First-principles data

Formula; Space group; Method; Net moment per formula unit [μB]
PbTh₃; Pm3̄m, no. 221; DFT-r2SCAN; 0.00
IrFe₂Cl₈; Cm, no. 8; r2SCAN+U+rVV10; 0.00